Interstitial Sb in trigonal Zn₂CaSb₂ in No. 164 was studied in r2SCAN+rVV10 with HSE06 band edges (remark: further charges may be stable), where its transition level above valence band (0/-1) equals 0.01 eV and its transition level below conduction band (0/-1) equals 0.49 eV.
Within r2SCAN+U+rVV10, MnSiF6·6H2O in P-3 is found to have an electrons per atom (filled shells, Mn 3d) of 5.2, a band centre from the valence band top (filled shells, Mn 3d) of -1.68 eV, an electrons per atom (filled shells, H 1s) of 0.3, a band centre from the valence band top (filled shells, H 1s) of -8.27 eV, an electrons per atom (filled shells, Si 3p) of 0.6 and a band centre from the valence band top (filled shells, Si 3p) of -7.29 eV.
Within DFT (PBEsol), the (100) surface of BaAuNiSn2 in P4/nmm (9.4 Å film) (remark: doubtful) is found to have a density of states within about 0.2 eV of the Fermi level of 0.718 states/eV per atom.
trigonal InSnRbBr₆ in No. 149 was studied in optPBE-vdW, where its theoretical band gap equals 1.8 eV.
Within DFT (r2SCAN), K4PtO4 in C2/m is found to have a theoretical least direct gap of 0.33 eV and a theoretical band gap with spin-orbit coupling of 0.36 eV.
Within DFT (r2SCAN), cubic Nb₃ScBa₄O₁₂ in No. 229 is found to have an electrons per atom (filled shells, O 2p) of 5.0 and a band centre from the Fermi level (filled shells, O 2p) of -5.28 eV.
monoclinic Bi₂EuLi₃S₆ in No. 12 was studied in hybrid DFT (HSE06), where its net moment equals 0.5 μB/atom.
The (10-10) surface of HfFeGe in P-62m (ending in Hf over Ge) was studied in DFT (r2SCAN), where its surface energy equals 2.3 J/m2.
rhombohedral Pb₂AgLiF₆ in No. 148 was studied in r2SCAN shifted to the HSE06 gap+SOC, where its refractive index at 589 nm (across c) equals 1.80 and its refractive index at 589 nm (along c) equals 1.85.
orthorhombic NiMgGeO₄ in No. 74 was studied in r2SCAN+U, where its bulk modulus equals 192 GPa.
InGa2TeSe2 in P3m1 (+1.2% biaxial strain in the (0001) plane) was studied in MACE-MPA-0+D3(BJ) (machine-learned potential), where its lowest optical phonon at the zone centre (negative if imaginary) equals 17.34 cm⁻¹.
Within DFT (PBEsol), a thin film exposing the (11-20) face of InAu₄Sc₂Mg (~12 Å slab cut parallel to {110} of the cubic parent structure, with Sn occupying the outermost In sites) is found to have a density of states within about 0.2 eV of the Fermi level of 0.536 states/eV per atom.
Within r2SCAN+rVV10 shifted to the HSE06 gap, triclinic C₉H₁₀BrIO in No. 2 is found to have an onset of direct absorption at 1 per μm of 4.06 eV, a theoretical onset above band gap of 0.45 eV, an onset of direct absorption at 10 per μm of 4.40 eV, a direct absorption at 589 nm of 0.00 per μm and an efficiency of an ideal solar cell 0.5 μm thick by direct absorption of 0.3 %.
Within DFT (r2SCAN), tetragonal Al₄In₃LiCa₂ in No. 115 (remark: doubtful) is found to have a density of states within about 0.2 eV of the Fermi level of 0.199 states/eV per atom.
Within PET-MAD-S 1.6 (machine-learned potential), Sr2CdGeN in P21/m (-1% biaxial strain in the (001) plane) is found to have an energy relative to the unstrained cell of 1.417 meV/atom and a mean in-plane stress, positive in tension of -0.963 GPa.
tetragonal SnPt₄ in No. 87 was studied in HSE12s, where its lowest optical phonon at the zone centre (negative if imaginary) equals 85.62 cm⁻¹.
Within r2SCAN with HSE06 band edges, AuIn2 on AlGaN2(0001) (remark: this method failed its lab check) is found to have an electron barrier of 1.18 eV and a hole barrier of 3.01 eV.
Within DFT (r2SCAN), thomsenolite (NaCaAlF₆·H₂O) is found to have a vibrational free energy (50 K) of 101 meV/atom, a vibrational free energy (100 K) of 100 meV/atom, a vibrational free energy (200 K) of 91 meV/atom, a vibrational free energy (298 K) of 75 meV/atom, a vibrational free energy (600 K) of -8 meV/atom and a vibrational free energy (1000 K) of -170 meV/atom.
Cs3Rb2CuSb2 in R-3m was studied in DFT (r2SCAN), where its static permittivity equals 13.
tetragonal Au₃PdSr₂Sb₄ in No. 115 was studied in r2SCAN+rVV10, where its colour CIELAB (L*) equals 72, its colour CIELAB (a*) equals 0.00, its colour CIELAB (b*) equals -4 and its colour CIELAB (C*) equals 4.
trigonal Zr₃Hf₂N₄ in No. 164 (biaxially strained by +3% in the (0001) plane, cell otherwise fixed) was studied in DFT (r2SCAN), where its mean distance to the nearest neighbour equals 2.308 Å, its shortest distance from Hf to its first shell of neighbours equals 2.267 Å and its longest distance from Hf to its first shell of neighbours equals 2.303 Å.
orthorhombic ZrRb₂Se₃ in No. 63 was studied in r2SCAN+rVV10, where its electron density of states mass equals 1.4 m_e, its effective density of conduction states at 300 K equals 4.2e+19 per cm³, its distance to the next conduction band equals 0.90 eV, its hole mass equals 0.63 m_e, its hole density of states mass equals 1.5 m_e and its effective density of valence states at 300 K equals 4.4e+19 per cm³.
Within DFT (r2SCAN), trigonal NaKTeF₆ in No. 149 is found to have an energy of formation of -2.6 eV/atom.
P42/mnm IrO2(100) on P63/mmc RhTe(10-10) was studied in r2SCAN+rVV10, where its work of separation equals 1.54 J/m², its shortest distance across equals 2.04 Å and its contact potential equals 1.54 eV.
orthorhombic Zn₆Ca₅Sr in No. 65 was studied in DFT (r2SCAN), where its permittivity at 633 nm (ε1) equals -1.5 and its permittivity at 633 nm (ε2) equals 10.
Within DFT (r2SCAN), Ba3Ga2NbO9 in P-3m1 is found to have a volume of 13 Å³/atom.
Within DFT (r2SCAN), monoclinic Ca₅Sr₅Ba₂ in No. 12 is found to have an energy above hull of 42 meV/atom, a cohesive energy of 1.92 eV/atom and a density of 2.42 g/cm³.
Within r2SCAN+rVV10, a tantalum nitride (10-11) [P-6m2]/molybdenum trioxide (100) [Pnma] stack is found to have a shortest distance across of 1.82 Å and an interface dipole of -2.36 eV.
tetragonal Al₆Mn₅WSi₆ in No. 99 was studied in DFT (r2SCAN), where its density equals 5.89 g/cm³, its energy above competing phases equals 34 meV/atom, its cohesive energy equals 4.37 eV/atom and its states at Fermi level equals 0.10 per eV per atom.
Within DFT (r2SCAN), the (001) surface of FeB in I41/amd (ending in Fe over B) is found to have a work function of 4.5 eV. Experiment gives FeB (Pnma) a work function of 3.6 eV.
Within r2SCAN+D3(BJ), C14H10 in P21 (at 4 GPa) is found to have a lowest optical phonon at the zone centre (negative if imaginary) of 42.00 cm⁻¹.
Within r2SCAN+rVV10 with HSE06 band edges, the lanthanum fluoride selenide (10-12) [P6₃/mmc]/yttrium fluorosulfide (0001) [P6₃/mmc] heterojunction, lattice match 4 is found to have a valence offset (film less substrate) of 0.679 eV and a conduction offset (film less substrate) of -0.407 eV.